Computed values

r²SCAN predicts that GaVO4 (I-4) has a unit cell volume of 233.5 Å³ and a number of atoms in the cell of 12.

PBEsol gives tetragonal SnCs2Cl4I2 (I4/mmm) a unit cell volume of 629.9 Å³ and a number of formula units Z of 2.

PBE predicts that trigonal GaAlAs2 (gallium aluminum arsenide) (P3m1) has a unit cell volume of 94.63 Å³ and a number of atoms in the cell of 4.

PBEsol predicts that hexagonal carborundum (P-6m2) has a unit cell volume of 18.01 Å³ and a number of formula units Z of 1.

HSE06 predicts that rhombohedral ZrBaRaPoO6 (R3) has a unit cell volume (hexagonal axes, 30 atoms) of 480.3 Å³.

r2SCAN+rVV10 predicts that CdTe4 (P42/m) has a unit cell volume (Z = 2) of 371.5 Å³ and a volume per atom of 37.15 Å³.

PBE predicts that trigonal In6PAs3Sb2 (P3m1) has a unit cell volume (Z = 1) of 301.2 Å³ and a volume per atom of 25.10 Å³.

PET-MAD-S 1.6 (machine-learned potential) predicts that cubic BaSrMg intermetallic (F-43m) has a unit cell volume of 642.5 Å³, a number of atoms in the cell of 12 and a volume per atom of 53.54 Å³.

SevenNet-0 (machine-learned potential) gives rhombohedral CdZnS2 (cadmium zinc sulfide) (R-3m) a unit cell volume (hexagonal axes) of 224.7 Å³, a number of formula units Z of 3 and a volume per atom of 18.72 Å³.

r²SCAN predicts that hexagonal Ti6CoIn2 intermetallic (P-62m) has a unit cell volume of 158.7 Å³, a number of atoms in the cell of 9 and a volume per atom of 17.63 Å³.

PBE+D3 predicts that MgHgZnTe3 (P3m1) has a unit cell volume of 196.6 Å³, a number of formula units Z of 1 and a volume per atom of 32.77 Å³.

vdW-DF2 gives monoclinic PdKCs2Cl5F (Cm) a unit cell volume of 609.0 Å³, a number of atoms in the cell of 20 and a volume per atom of 30.45 Å³.

PBE+D3(BJ) gives trigonal PtSSe (P-3m1) a unit cell volume of 110.4 Å³ and a number of atoms in the cell of 6.

PET-OMat-S (machine-learned potential) gives trigonal Pb2MgS2Se (P3m1) a unit cell volume of 149.5 Å³, a number of formula units Z of 1 and a volume per atom of 24.91 Å³.

PBE gives YGa4N5 (Immm) a unit cell volume of 217.7 Å³, a number of atoms in the cell of 20 and a volume per atom of 10.89 Å³.

PBEsol predicts that hexagonal Sc2TiO (scandium titanium oxide) (P63/mmc) has a unit cell volume (Z = 2) of 123.7 Å³.

PBEsol gives trigonal calcium magnesium nitride (P-3m1) a unit cell volume of 65.12 Å³ and a number of atoms in the cell of 5.

r²SCAN gives orthorhombic YFeAl intermetallic (Imma) a unit cell volume of 224.0 Å³, a number of atoms in the cell of 12 and a volume per atom of 18.67 Å³.

r²SCAN gives rhombohedral TlZr7Hf2C8Sb (R3m) a unit cell volume (hexagonal axes) of 841.3 Å³, a number of formula units Z of 3 and a volume per atom of 14.76 Å³.

PBEsol predicts that hexagonal GaAl2N3 (gallium aluminum nitride) (P63mc) has a unit cell volume of 129.2 Å³ and a number of formula units Z of 2.

r²SCAN gives tetragonal Ba2NiO4 (barium nickel oxide) (I4/mmm) a unit cell volume of 203.7 Å³ and a number of formula units Z of 2.

r2SCAN+rVV10 gives monoclinic AlCuI2Cl2 (C2) a unit cell volume of 367.4 Å³, a number of atoms in the cell of 12 and a volume per atom of 30.62 Å³.

PBEsol gives infinite-layer FeCaO2 (P4/mmm) a unit cell volume of 45.29 Å³, a number of atoms in the cell of 4 and a volume per atom of 11.32 Å³.

PET-OMat-S (machine-learned potential) gives In3Al2Sb5 (I-4m2) a unit cell volume of 677.3 Å³, a number of formula units Z of 2 and a volume per atom of 33.86 Å³.

r²SCAN predicts that tetragonal AgAl3In2Se8 (silver aluminum indium selenide) (P-4) has a unit cell volume of 373.0 Å³ and a number of atoms in the cell of 14.

PET-OMat-S (machine-learned potential) predicts that tetragonal ScAuGe (scandium gold germanide) (P42/mmc) has a unit cell volume of 129.3 Å³ and a number of formula units Z of 2.

PBEsol gives AuGa (Pnma) a unit cell volume of 139.0 Å³, a number of atoms in the cell of 8 and a volume per atom of 17.38 Å³.

r²SCAN predicts that tetragonal NbCo2Al intermetallic (P4/mmm) has a unit cell volume of 50.25 Å³ and a number of formula units Z of 1.

r2SCAN+rVV10 gives Dy3CdO2(BH4)2Br3F2 (P3) a unit cell volume of 277.4 Å³, a number of formula units Z of 1 and a volume per atom of 13.21 Å³.

PBE predicts that rhombohedral Al3GaH12 (aluminum gallium hydride) (R-3m) has a unit cell volume (hexagonal axes, 48 atoms) of 571.5 Å³.

MACE-MPA-0 (machine-learned potential) predicts that MgTb (Pm-3m) has a unit cell volume (Z = 1) of 55.04 Å³.

r2SCAN+SOC predicts that hexagonal HfTaB4 (hafnium tantalum boride) (P6/mmm) has a unit cell volume of 56.72 Å³ and a number of atoms in the cell of 6.